crystal	symmetry	functional	result
Ta4Rh2N	Fd-3m	r2SCAN	first-neighbor distance r(Ta–N) 2.20 Å; first-neighbor distance r(Ta–Rh) 2.59 Å
AcAg2BS4	I222	r2SCAN	first-neighbor distance r(B–S) 1.94 Å; first-neighbor distance r(Ag–S) 2.54 Å; first-neighbor distance r(Ac–S) 3.10 Å
Sr4GeSe5	I4	r2SCAN+rVV10	first-neighbor distance r(Ge–Se) 2.52 Å; first-neighbor distance r(Sr–Se) 3.07 Å
Mg5NiAg	P4/mmm	r2SCAN	first-neighbor distance r(Mg–Ni) 2.63 Å; nearest-neighbour spacing d(Mg–Mg) 2.89 Å; first-neighbor distance r(Mg–Ag) 3.01 Å
CsGe	I41/acd	r2SCAN	nearest-neighbour spacing d(Ge–Ge) 2.57 Å; first-neighbor distance r(Cs–Ge) 3.80 Å
UPtAl	P-62m	r2SCAN	first-neighbor distance r(Pt–Al) 2.64 Å; first-neighbor distance r(U–Pt) 2.95 Å
La4Zr3O12	P1	r2SCAN	first-neighbor distance r(Zr–O) 2.06 Å; first-neighbor distance r(La–O) 2.33 Å
TlInGa2Cl8	P-3	r2SCAN+rVV10	first-neighbor distance r(Ga–Cl) 2.18 Å; first-neighbor distance r(In–Cl) 3.15 Å; first-neighbor distance r(Tl–Cl) 3.59 Å
Cs2RbPa3S8	P1	r2SCAN+rVV10	first-neighbor distance r(Pa–S) 2.65 Å; first-neighbor distance r(Rb–S) 3.17 Å; first-neighbor distance r(Cs–S) 3.28 Å
KPtO2	Cmcm	r2SCAN	first-neighbor distance r(Pt–O) 1.97 Å; first-neighbor distance r(K–O) 2.68 Å
La2CoPt3Ge4	P-4m2	r2SCAN	first-neighbor distance r(Co–Ge) 2.51 Å; first-neighbor distance r(Pt–Ge) 2.51 Å; first-neighbor distance r(La–Co) 3.32 Å
BaPt(PO4)2	C2/m	r2SCAN	first-neighbor distance r(P–O) 1.51 Å; first-neighbor distance r(Pt–O) 1.98 Å; first-neighbor distance r(Ba–O) 2.77 Å
Pb3PoO4Br2	Amm2	r2SCAN	first-neighbor distance r(Po–O) 2.12 Å; first-neighbor distance r(Pb–O) 2.41 Å; first-neighbor distance r(Pb–Br) 3.35 Å
C14H16S4	P-1	r2SCAN+rVV10	first-neighbor distance r(C–H) 1.09 Å; nearest-neighbour spacing d(C–C) 1.34 Å; first-neighbor distance r(C–S) 1.74 Å
Cs4OCl2	C2/m	r2SCAN+rVV10	first-neighbor distance r(Cs–O) 2.83 Å; first-neighbor distance r(Cs–Cl) 3.50 Å
W8Ru	I4/mmm	r2SCAN	nearest-neighbour spacing d(W–W) 2.70 Å; first-neighbor distance r(W–Ru) 2.75 Å
LiVO2(IO3)2	P21/c	r2SCAN	first-neighbor distance r(V–O) 1.62 Å; first-neighbor distance r(I–O) 1.79 Å; first-neighbor distance r(Li–O) 2.03 Å
C2H8CdN4O8Re2S2	P-1	r2SCAN+rVV10	first-neighbor distance r(N–H) 1.01 Å; first-neighbor distance r(C–N) 1.32 Å; first-neighbor distance r(Re–O) 1.71 Å; first-neighbor distance r(C–S) 1.73 Å; first-neighbor distance r(Cd–O) 2.31 Å
Ti20Al3Si9	Pm	r2SCAN	nearest-neighbour spacing d(Ti–Ti) 2.52 Å; first-neighbor distance r(Ti–Si) 2.54 Å; first-neighbor distance r(Ti–Al) 2.61 Å
C14H12CuN4O4	C2/c	r2SCAN+rVV10	first-neighbor distance r(N–H) 1.03 Å; first-neighbor distance r(C–H) 1.08 Å; first-neighbor distance r(C–O) 1.25 Å; first-neighbor distance r(C–N) 1.33 Å; nearest-neighbour spacing d(C–C) 1.36 Å; first-neighbor distance r(Cu–O) 1.95 Å
Ag3MoO3F3	R3	r2SCAN	first-neighbor distance r(Mo–O) 1.77 Å; first-neighbor distance r(Mo–F) 2.09 Å; first-neighbor distance r(Ag–O) 2.31 Å; first-neighbor distance r(Ag–F) 2.37 Å
CaAu7Zn5	Imm2	r2SCAN	first-neighbor distance r(Au–Zn) 2.62 Å; nearest-neighbour spacing d(Zn–Zn) 2.62 Å; first-neighbor distance r(Ca–Au) 3.03 Å
BaPt4Si4	I4/m	r2SCAN	first-neighbor distance r(Pt–Si) 2.40 Å; first-neighbor distance r(Ba–Pt) 3.28 Å
CaTi2IrO8	Cmmm	r2SCAN	first-neighbor distance r(Ti–O) 1.90 Å; first-neighbor distance r(Ir–O) 1.91 Å; first-neighbor distance r(Ca–O) 2.19 Å